Simulation summary

formula; space group; case; method; remark; result
Al(111)–1L-GaTe interface; -; -; r2SCAN+rVV10; -; "unrelaxed work of separation W_sep 0.328 J m⁻²; monolayer–substrate separation 3.37 angstrom; contact work function 4.11 eV"
orthorhombic Y3SbSe6; Cmc21, #36; -; r2SCAN+rVV10; -; "calculated direct gap Eg^dir 1.26 eV; calculated band-gap energy (incl. SOC) 1.03 eV"
MnPdRhO6; P-31c; -; DFT (r2SCAN); -; "saturation magnetic polarisation Js 0.26 T; spin polarization ratio at the Fermi level 100 %"
rhombohedral MgHg3ZnTe5; R3m, #160; -2.4% uniaxial strain along [11-20]; DFT (r2SCAN); -; lowest zone-centre optic mode frequency (negative when imaginary) 16.10 cm⁻¹
monoclinic SnPtS2Se2; C2/m, #12; +1.6% uniaxial strain along [001], other dimensions held; r2SCAN+D3(BJ); -; calculated energy band gap 0.55 eV
rock salt-structured VN(001) with a Sn(100) overlayer; -; -; r2SCAN+rVV10; -; "interfacial cleavage energy 1.14 J m⁻²; work of adhesion (lesser of the work of separation and twice the metal surface energy) 1.14 J m⁻²; Young–Dupré contact angle 22 deg; equilibrium interfacial distance d0 2.75 angstrom"
monoclinic LiCrP2O7; P21, #4; -; r2SCAN+U; -; "C44 70.5 GPa; C55 49.2 GPa; C66 78.1 GPa; C15 -28.9 GPa; C25 -25.8 GPa; C35 -24.7 GPa"
Y2SiP; Cmcm; -; Meep, on r2SCAN+rVV10; -; "polarization extinction ratio (PER) of the wire grid at 193 nm 21.2 dB; optical transmission through the wire-grid polarizer (WGP) at 193 nm 29 %"
TiVMn2; Fm-3m; -; DFT (r2SCAN); -; "plasma energy 4.93 eV; root-mean-square Fermi velocity 4.29 ×10⁵ m/s; product of resistivity and mean free path 9.70 ×10⁻¹⁶ Ω m²; transport spin polarization -40 %"
monoclinic Sc6O5N; C2/m, #12; -; DFT (r2SCAN); -; "ratio of absorption cross-section to particle volume for a small sphere suspended in water at wavelengths of 400 to 700 nm 88 μm²/μm³; ratio of absorption cross-section to particle volume for a small sphere suspended in water at wavelengths of 700 to 1350 nm 1.9 μm²/μm³"
amorphous La2O3-doped Al2O3 (13 mol% La2O3); -; -; DFT (r2SCAN); a learned potential made the glass; static relative permittivity 10.775
tetragonal LaYPd5Si2; P4/mmm, #123; -; DFT (r2SCAN); -; "palladium 4d occupation number per atom 9.3; centre of gravity of the occupied Pd 4d states with respect to the Fermi energy -3.49 eV; silicon 3p occupation number per atom 3.0; centre of gravity of the occupied Si 3p states with respect to the Fermi energy -3.66 eV"